* trigonal Ge$_2$As$_2$Te$_5$(0001) on rhombohedral Bi$_2$Te$_2$Se(0001): r2SCAN+rVV10 work of separation per unit area 0.32 J/m², shortest nearest-neighbor distance across the interface 3.81 Å
* V$_6$O$_{13}$ (#12): r2SCAN+U volume dependence of the magnetic moment, ∂ln m/∂ln V 0.21, inverse volume compressibility 175 GPa
* BeGeN$_2$ (#33): r2SCAN elastic tensor component C$_{44}$ 138 GPa, elastic tensor component C$_{55}$ 133 GPa, elastic tensor component C$_{66}$ 161 GPa
* Cr$_4$SiS$_8$ (#216): HSE06 calculated E$_g$^dir 1.79 eV
* Zn$_2$AuLa (#63): r2SCAN abs(C$_Q$) for Zn 8.04 MHz, highest zero-field quadrupole resonance frequency of the Zn nuclei 2.36 MHz
* antifluorite Na$_2$S, chlorine replacing sulfur, at the chemical potential limit most favorable to the defect: r2SCAN with HSE06 band edges ΔE$_f$(q = +1) with the Fermi energy at the VBM -2.38 eV, ΔE$_f$(q = 0) with the Fermi energy at the VBM 1.04 eV
* RbBrF$_2$ (#194): r2SCAN electron density-of-states effective mass 1.3 m_0, conduction-band effective DOS at 300 K 3.6e+19 cm^-3, energy distance from the lowest conduction band to the next 0.49 eV, effective hole mass 5.8 m_0, hole DOS mass m$_{dh}$ 8.2 m_0, effective density of states for holes at T = 300 K 5.9e+20 cm^-3
* Sr3WO6 (Cc): r2SCAN shifted to the HSE06 gap static refractive index n(0) 2.00, high-frequency dielectric constant 3.98, refractive index at 589 nm 2.04, birefringence in the long-wavelength limit 0.018, birefringence at 589 nm 0.020, Abbe number V$_d$ 29
* Rh$_5$ZrSc$_2$B$_2$ (#127): r2SCAN principal EFG component V$_{zz}$ at the Sc site 1.04 ×10²¹ V/m², EFG asymmetry parameter η at the Sc site 0.35, abs(C$_Q$) for Sc 5.54 MHz, highest zero-field quadrupole resonance frequency of the Sc nuclei 1.17 MHz, principal EFG component V$_{zz}$ at the Zr site 0.83 ×10²¹ V/m², EFG asymmetry parameter η at the Zr site 0.00
* Ag$_2$F$_5$ (#12): r2SCAN energy offset ΔE to the next same-spin valence band 0.02 eV
* In$_2$ZnGeO$_6$ (#146): r2SCAN + SOC spin splitting of the valence band 6 meV, conduction band spin-splitting energy 0.00 meV
* VRbCs$_2$O$_4$ (#11): r2SCAN ⟨V$_{Bader}$⟩(Cs) 36.5 Å^3, ⟨V$_{Bader}$⟩(Rb) 25.5 Å^3, ⟨V$_{Bader}$⟩(V) 7.6 Å^3, ⟨V$_{Bader}$⟩(O) 18.9 Å^3
* IrFeBaAs$_2$ (#119): r2SCAN average spin moment m$_s$ per Fe site including the moments it induces 2.9 μB
* PO$_2$ (#5): rVV10 minimum optical phonon frequency ω$_{min}$ at the Γ point (imaginary modes negative) 27.25 1/cm
* Ag3BO3 (R32): r2SCAN distance between the nearest boron and oxygen atoms 1.37 Å, distance between the nearest silver and oxygen atoms 2.18 Å
* CrCs$_2$ClBr$_5$ (#107), non-spin-polarized: PBEsol a-axis length 7.318 Å, c 10.53 Å, crystal density 4.435 g/cm³, ⟨d$_{NN}$⟩ 2.673 Å
* GaInCr$_4$C$_2$ (#187): r2SCAN magnetic polarization J 0.049 T, degree of spin polarisation at the Fermi energy 33 %
* RbCa4P2As (P4/mmm): LDA minimum optical phonon frequency ω$_{min}$ at the Γ point (imaginary modes negative) -28.59 1/cm
* Ba2STe (R3m): PBEsol minimum optical phonon frequency ω$_{min}$ at the Γ point (imaginary modes negative) 69.52 1/cm, mean κ$_{lat}$ (T = 300 K) 2.436 W/mK, phonon thermal conductivity κ$_{ph}$ in the plane normal to c at 300 K 2.316 W/mK, c-axis phonon thermal conductivity κ$_{ph}$ at T = 300 K 2.676 W/mK, mean κ$_{lat}$ of the monoisotopic crystal at T = 300 K 2.458 W/mK
* Bi$_2$O$_2$Se (#139), under biaxial strain of +1% in the (100) plane: HISS calculated band gap E$_g$ 1.41 eV
* huntite-type GdFe$_3$B$_4$O$_{12}$: r2SCAN+U principal EFG component V$_{zz}$ at the Gd site -9.44 ×10²¹ V/m², EFG asymmetry parameter η at the Gd site 0.00, abs(C$_Q$) for Gd 290 MHz, highest zero-field quadrupole resonance frequency of the Gd nuclei 145 MHz, principal EFG component V$_{zz}$ at the Fe site -1.66 ×10²¹ V/m², EFG asymmetry parameter η at the Fe site 0.07
* Zn$_3$MgO$_4$ (#8), hydrogen in an interstitial position, at the chemical potential limit most favorable to the defect: r2SCAN with HSE06 band edges ΔE$_f$(q = +1) with the Fermi energy at the VBM -0.90 eV, ΔE$_f$(q = 0) with the Fermi energy at the VBM 2.12 eV, ΔE$_f$(q = -1) with the Fermi energy at the VBM 5.58 eV
* C6H4CuN5 (P-1): r2SCAN+rVV10 distance between the nearest carbon and hydrogen atoms 1.08 Å, distance between the nearest carbon and nitrogen atoms 1.33 Å, smallest nitrogen–nitrogen separation d$_{min}$ 1.33 Å, smallest carbon–carbon separation d$_{min}$ 1.38 Å, distance between the nearest copper and nitrogen atoms 1.98 Å
* Mg2CuGa (Cmcm): r2SCAN Cu 3d partial density of states at the Fermi level per eV per Cu atom 0.078, Ga 4s partial density of states at the Fermi level per eV per Ga atom 0.074, Ga 4p partial density of states at the Fermi level per eV per Ga atom 0.54